Simulation summary

In the lab, O4 Sb1 V1 (P42/mnm) shows a density of 5980 kg/m³, or 5.98 g/cm³. r2SCAN predicts that orthorhombic O4 Sb1 V1 (Cmmm) has a volumetric mass density of 5.95 g/cm^3 and an E_coh per atom of 5.15 eV per atom.
r2SCAN+U gives monoclinic Co5 Na3 O10 (Cm) a volumetric mass density of 4.61 g/cm^3 and a decomposition energy ΔEd (compound minus competing phases) of 29 meV/atom.
r2SCAN predicts that CoMn2TaO6 (P1) has a volumetric mass density of 6.84 g/cm^3, a decomposition energy ΔEd (compound minus competing phases) of 72 meV/atom and an E_coh per atom of 5.82 eV per atom.
r2SCAN gives Ba3Cu2S2F4 (I4/mmm) a volumetric mass density of 5.34 g/cm^3, a decomposition energy ΔEd (compound minus competing phases) of 11 meV/atom and an E_coh per atom of 4.91 eV per atom.
r2SCAN+U predicts that tetragonal Cr1 Np1 O6 Sr2 (I4/m) has a volumetric mass density of 6.94 g/cm^3.
r2SCAN gives CaZrAsN (P4/nmm) a volumetric mass density of 4.31 g/cm^3, a decomposition energy ΔEd (compound minus competing phases) of 33 meV/atom and an E_coh per atom of 5.43 eV per atom.
r2SCAN gives hexagonal Rh3 Si2 Sr1 (P6/mmm) a volumetric mass density of 7.51 g/cm^3, an E_coh per atom of 5.51 eV per atom and a Fermi-level density of states of 0.29 per eV per atom.
PBEsol predicts that trigonal Ga2 In1 P3 (P3m1) has a volumetric mass density of 4.404 g/cm^3, an average nearest-neighbour interatomic distance of 2.380 Å, a unit-cell parameter a of 3.946 Å, a unit cell dimension c of 9.708 Å and an average In-site bond length (4 nearest neighbors) of 2.494 Å.
r2SCAN gives hexagonal ordered TlMo3Te1.5S1.5 (P-6) a volumetric mass density of 7.08 g/cm^3, a decomposition energy ΔEd (compound minus competing phases) of 11 meV/atom and an E_coh per atom of 4.34 eV per atom.
vdW-DF3-opt2 predicts that tetragonal Ca1 S2 Sn1 (P4/mmm) has a volumetric mass density of 3.91 g/cm^3, a decomposition energy ΔEd (compound minus competing phases) of 29 meV/atom and a Fermi-level density of states of 0.00 per eV per atom.
r2SCAN predicts that trigonal C2 Hf3 Pb2 (P-3m1) (ISPIN = 1) has a volumetric mass density of 12.23 g/cm^3, an E_coh per atom of 6.39 eV per atom and a Fermi-level density of states of 0.61 per eV per atom.
r2SCAN gives orthorhombic Rb1 Ta1 Te3 (C222_1) a volumetric mass density of 6.08 g/cm^3, an E_coh per atom of 3.82 eV per atom and a Fermi-level density of states of 0.23 per eV per atom.
r2SCAN predicts that rhombohedral K2 La2 Se5 U1 (R-3m) has a volumetric mass density of 5.31 g/cm^3, a decomposition energy ΔEd (compound minus competing phases) of 15 meV/atom, an E_coh per atom of 4.72 eV per atom and a Fermi-level density of states of 0.23 per eV per atom.
r2SCAN predicts that Ta2VB4C (R-3m) has a volumetric mass density of 10.66 g/cm^3, a decomposition energy ΔEd (compound minus competing phases) of 38 meV/atom, an E_coh per atom of 7.33 eV per atom and a Fermi-level density of states of 0.40 per eV per atom.
r2SCAN predicts that monoclinic ordered Cs0.5Na0.5FeO2 (P2_1) has a volumetric mass density of 4.20 g/cm^3, a decomposition energy ΔEd (compound minus competing phases) of 39 meV/atom and an E_coh per atom of 4.55 eV per atom.
PBEsol predicts that hexagonal N3 Nb2 V1 (P-6m2) has a volumetric mass density of 7.763 g/cm^3, an average nearest-neighbour interatomic distance of 2.148 Å, a unit-cell parameter a of 2.873 Å, a unit cell dimension c of 8.339 Å and an average V-site bond length (6 nearest neighbors) of 2.098 Å.
r2SCAN gives monoclinic Al1 Be1 Re3 Si4 (Cm) a volumetric mass density of 10.30 g/cm^3 and an E_coh per atom of 5.87 eV per atom.
When Mg2As2O7 (C2/m) is measured, the density is 4.004 g/cm³ (thortveitite type, X-ray density). r2SCAN+U predicts that thortveitite-type Mg2As2O7 has a volumetric mass density of 3.97 g/cm^3 and a decomposition energy ΔEd (compound minus competing phases) of -3 meV/atom.
r2SCAN+rVV10 gives TlLuS2 (P-3m1) a volumetric mass density of 7.40 g/cm^3 and an E_coh per atom of 4.93 eV per atom.
r2SCAN predicts that trigonal C3 P2 S4 U9 (P31m) has a volumetric mass density of 10.87 g/cm^3, an E_coh per atom of 6.18 eV per atom and a Fermi-level density of states of 1.01 per eV per atom.
r2SCAN+U predicts that triclinic Be3 Ce1 O12 Ta4 (P-1) has a volumetric mass density of 8.74 g/cm^3 and a Fermi-level density of states of 0.076 per eV per atom.
r2SCAN predicts that tetragonal As4 Li3 Mn4 (P-42m) has a volumetric mass density of 4.23 g/cm^3, an E_coh per atom of 3.24 eV per atom and a Fermi-level density of states of 0.298 per eV per atom.
Experimentally, Fe1 H2 Ti1 (phase not stated) has a density of 5.47 g/cm³. r2SCAN predicts that orthorhombic Fe1 H2 Ti1 (Cmmm) (ISPIN = 1) has a volumetric mass density of 6.01 g/cm^3, an E_coh per atom of 3.66 eV per atom and a Fermi-level density of states of 0.61 per eV per atom.
r2SCAN+U predicts that cubic ordered Na0.75Li0.25FeO2 (P4_332) has a volumetric mass density of 4.36 g/cm^3 and a decomposition energy ΔEd (compound minus competing phases) of 37 meV/atom.
r2SCAN gives cubic Ga1 Hg1 Na2 (F-43m) a volumetric mass density of 6.09 g/cm^3, a decomposition energy ΔEd (compound minus competing phases) of 66 meV/atom, an E_coh per atom of 1.52 eV per atom and a Fermi-level density of states of 0.33 per eV per atom.
r2SCAN predicts that cubic Br8 Li6 Pd1 (Fm-3m) has a volumetric mass density of 3.97 g/cm^3, a decomposition energy ΔEd (compound minus competing phases) of 21 meV/atom and an E_coh per atom of 3.07 eV per atom.
As measured, Al1 Ti1 (P4/mmm) has a density of 3.91 g/cm³. r2SCAN predicts that monoclinic Al1 Ti1 (P2/m) has a volumetric mass density of 3.849 g/cm^3, an average nearest-neighbour interatomic distance of 2.713 Å, a unit-cell parameter a of 4.566 Å, a lattice parameter b of 3.096 Å, a unit cell dimension c of 7.152 Å and an angle between the a and c axes of the conventional cell of 106.6 deg.
r2SCAN+rVV10 gives rhombohedral Hf2 I2 Ir1 (R-3m) a volumetric mass density of 9.93 g/cm^3, a decomposition energy ΔEd (compound minus competing phases) of 96 meV/atom, an E_coh per atom of 5.65 eV per atom and a Fermi-level density of states of 0.53 per eV per atom.
r2SCAN+rVV10 gives monoclinic SiCH2Br2 (Cc) a volumetric mass density of 2.90 g/cm^3, a decomposition energy ΔEd (compound minus competing phases) of 8 meV/atom and an E_coh per atom of 3.89 eV per atom.
PBE predicts that LiCrTe2 (P-3m1) has a volumetric mass density of 5.59 g/cm^3, a decomposition energy ΔEd (compound minus competing phases) of -8 meV/atom and an E_coh per atom of 3.16 eV per atom.
PBE gives ScCrC2 (P63/mmc) a volumetric mass density of 4.86 g/cm^3, a decomposition energy ΔEd (compound minus competing phases) of -3 meV/atom, an E_coh per atom of 6.35 eV per atom and a Fermi-level density of states of 0.46 per eV per atom.
r2SCAN predicts that tetragonal Ag1 F6 Os1 (P4_2/mcm) has a volumetric mass density of 6.00 g/cm^3, a decomposition energy ΔEd (compound minus competing phases) of -82 meV/atom and an E_coh per atom of 3.89 eV per atom.